GeIrSe₄ (C2/m, #12); r2SCAN+rVV10; imaginary part of the interband dielectric function at 0.5 eV: 22; imaginary part of the interband dielectric function at 0.75 eV: 13; imaginary part of the interband dielectric function at 1 eV: 9.5; imaginary part of the interband dielectric function at 1.25 eV: 4.4; imaginary part of the interband dielectric function at 1.5 eV: 2.1; imaginary part of the interband dielectric function at 2 eV: 7.5
CaGa₄O₇ (C2/c, #15); r²SCAN; α_e: 2.18; electron polaron stabilization energy: 120 meV; polaronic electron mass: 0.57 m_0; hole–LO-phonon Fröhlich coupling α_h: 7.24; mean polar LO phonon energy: 53 meV
Ag₃Br₅ (P1̄, #2); r2SCAN + SOC; SOC-induced valence-band spin splitting: 0.00 meV; α (VB spin splitting): 0.00 eV Å; conduction-electron spin splitting: 0.00 meV; spin-splitting coefficient α for conduction electrons: 0.00 eV Å
Hf2TaWSi2 (P21/m), 4 + 4 superlattice; GGA-PBEsol; volume: 16.8 Å^3/atom
AuInSn (P4₂/mmc, #131); r²SCAN; volume: 24.5 Å^3/atom
V₆NS₂ (C2/m, #12); r²SCAN; product of resistivity and electron mean free path along the least favourable axis: 18.6 ×10⁻¹⁶ Ω m²
Y₂NiIrZn (Imm2, #44); r²SCAN; N_4d(E_F) of Y in states/(eV·Y atom): 0.70; N_3d(E_F) of Ni in states/(eV·Ni atom): 0.35; N_5d(E_F) of Ir in states/(eV·Ir atom): 0.34; N_3d(E_F) of Zn in states/(eV·Zn atom): 0.010
K2Mg2SbAs (P4mm); r2SCAN+rVV10 shifted to the HSE06 gap; static refractive index n(0): 2.62; clamped-ion dielectric permittivity ε(∞): 6.86; RI at 589 nm: 3.01; Δn(λ → ∞): 0.053; birefringence at 589 nm: 0.048; direct absorption edge (α = 1 μm⁻¹): 1.88 eV
Rb₄InBr₅ (I4, #79); HSE; calculated bandgap energy: 3.90 eV
LiNpF₅ (C2/c, #15); r²SCAN; volume: 16.8 Å^3/atom
V₄WMn (P2/m, #10); r²SCAN; largest spin magnetic moment in an atom-centered sphere: 2.48 μB
hcp Pd (P6₃/mmc, #194); r²SCAN; spontaneous magnetization: 0.33 T; spin polarization at E_F: -81 %
Cu2AsS4 (I-42m); r²SCAN; magnitude of the As quadrupole coupling constant: 5.67 MHz; As NQR frequency ν_NQR (highest line): 2.83 MHz; main component V_zz of the EFG tensor at S: 19.2 ×10²¹ V/m²; electric field gradient asymmetry η at the sulfur nucleus: 0.31; magnitude of the S quadrupole coupling constant: 32.2 MHz; S NQR frequency ν_NQR (highest line): 16.4 MHz
monazite-type YPO₄, at a temperature of 600 K; r²SCAN; median phonon mean free path for heat conduction: 5.4 nm; median heat-carrier speed: 3.2 km s⁻¹; κ-weighted median phonon relaxation time: 1.7 ps
SrLa₆Te₈ (Fm3̄m, #225); r2SCAN+rVV10 (remark: metallic, and in good metals electrons carry most of the heat); B/G: 1.92; P-wave velocity V_P: 3.77 km s⁻¹; transverse elastic wave velocity v_t: 2.09 km s⁻¹; average acoustic velocity: 2.33 km s⁻¹; characteristic Debye temperature Θ: 210 K; minimum lattice thermal conductivity κ_min: 0.41 W m⁻¹ K⁻¹
Sr₂In₃Sn₂ (C2/m, #12); r²SCAN; average net Bader charge per Sr atom: 1.34 e; average net Bader charge per In atom: -0.27 e; average net Bader charge per Sn atom: -0.94 e
In(101) (I4/mmm) on top of RbYS₂(101̄4) (R3̄m); r2SCAN+rVV10 (remark: this method failed a lab check: work of separation); work of separation W_sep: 0.523 J/m²
V₃WCr₄ (P4/mmm, #123); r²SCAN; N_3d(E_F) of V in states/(eV·V atom): 0.74; N_5d(E_F) of W in states/(eV·W atom): 0.20; N_3d(E_F) of Cr in states/(eV·Cr atom): 0.66
SrFePoO6 (C2); r2SCAN+U; convex hull distance ΔE_hull: 71 meV/atom; density: 5.71 g/cm3; spin-orbit-corrected formation energy per atom: -1.495 eV/atom
ordered In₀.₂₅Ga₀.₇₅N (R3m, #160); GGA-PBEsol; volume: 12.4 Å^3/atom
Rb₃CaMg₂F₉ (P3̄m1, #164); r²SCAN; magnitude of the Mg quadrupole coupling constant: 0.392 MHz; Mg NQR frequency ν_NQR (highest line): 0.118 MHz
Cu₂HgSnSe₂S₂ (C2, #5); HSE06 + SOC; maximum hole effective mass over all directions: 1.2 m_0; density of states effective mass of holes: 0.88 m_0; 300 K effective density of valence-band states N_V: 2.1e+19 cm⁻³
Li₂CaGeO₄ (I4̄2m, #121), La_Ca defect; DD-RSH-CAM; (1+/1-) level relative to the valence band maximum: 6.84 eV; (1+/1-) level's depth below the conduction band minimum: 1.35 eV
TlGdW₂O₈ (P3̄m1, #164); r²SCAN; volume: 19.9 Å^3/atom
CaMnGa₃ (I4̄m2, #119); r²SCAN; largest spin magnetic moment in an atom-centered sphere: 3.84 μB
RbLaF₄ (P4/mmm, #123); r²SCAN; calculated minimum direct energy gap: 7.06 eV
Ba2PdLi (R3m), on the lattice of Ba2NiLi; rVV10+SOC; calculated bandgap energy: 0.00 eV
Ga₂Al₂PAs₃ (Cm, #8); r2SCAN+D3(BJ); volume: 21.9 Å^3/atom
Nb₄C₅ (Pm, #6); r²SCAN; Wulff-averaged surface energy: 1.42 J/m²; flatness of the equilibrium crystal shape: 1.03; elongation of the Wulff shape: 1.03; ECS sphericity: 0.83; nanoparticle formation energy (size 5 nm): -0.149 eV/atom
BaAgGe₃ (I4mm, #107); optB88-vdW; ΔE_f: -0.37 eV/atom
Mg3Rh5 (Cmmm); r²SCAN; plasma energy: 2.85 eV; root mean square (RMS) electron velocity on the Fermi surface: 2.11 ×10⁵ m/s; interconnect figure of merit ρλ: 14.9 ×10⁻¹⁶ Ω m²; plasma frequency along the direction where it is lowest: 2.48 eV; maximum Drude plasma frequency: 3.15 eV; ρλ along the most favorable axis: 13.3 ×10⁻¹⁶ Ω m²
Al₂(Se₂O₅)(SeO₃)₂ (Pc, #7); r²SCAN; vibrational Helmholtz free energy at 50 K: 76 meV/atom; vibrational Helmholtz free energy at 100 K: 75 meV/atom; vibrational Helmholtz free energy at 200 K: 66 meV/atom; vibrational Helmholtz free energy at 298 K: 51 meV/atom; vibrational Helmholtz free energy at 600 K: -29 meV/atom; vibrational Helmholtz free energy at 1000 K: -189 meV/atom